r2SCAN+rVV10 predicts that MnSeTe4Zn4 (I-4, #82) has an average on-site harmonic force constant for zinc of 87 N/m, an average on-site harmonic force constant for manganese of 100 N/m, an average on-site harmonic force constant for tellurium of 122 N/m and an average on-site harmonic force constant for selenium of 130 N/m.

r2SCAN+rVV10 with HSE06 band edges predicts that O_I in ISe4Tc3 (P21/c, #14) (in the growth that favours it most) has a defect formation energy ΔHD,q (q = +2, EF = EV) of 2.42 eV, a defect formation energy ΔHD,q (q = +1, EF = EV) of 2.10 eV, a defect formation energy ΔHD,q (q = 0, EF = EV) of 2.03 eV and a defect formation energy ΔHD,q (q = -1, EF = EV) of 2.67 eV.

r2SCAN meta-GGA gives HfPtS2Se2 (C2/m) a theoretical energy gap of 0.37 eV.

PET-OMat-S (machine-learned potential) predicts that ScCu4Sn (F-43m) has a ΔEf of -0.21 eV/atom.